Computed values

Calculations on a (11-1) slab of Cs2CaSnI6 (P21/c) with r2SCAN+rVV10 yield an E_surf of 0.25 J m-2. With r²SCAN, we obtain for a (11-20) slab of Sr3FeRhO6 (R-3c) an E_surf of 1.08 J m-2. Calculations on the (100) surface of RbVN2 (I-42d) with r²SCAN yield an E_surf of 1.36 J m-2. Calculations on the (100) surface of AuIrTe4 (P2/m) with r2SCAN+rVV10 yield an E_surf of 0.47 J m-2. With r²SCAN, we obtain for the (210) surface of NbW9 (P-1) an E_surf of 3.45 J m-2. Calculations on a (01-15) slab of CuNiF6 (R-3) with r2SCAN+U+rVV10 yield an E_surf of 0.98 J m-2. Calculations on a (111) slab of Ca2GaNbO6 (C2/m) (terminated by a half layer of O over a half layer of O and O) with r²SCAN yield an E_surf of 1.28 J m-2. Calculations on the (121) surface of Ca2PtO4 (Pbam) with r²SCAN (remark: may be polar) yield an E_surf of 1.61 J m-2.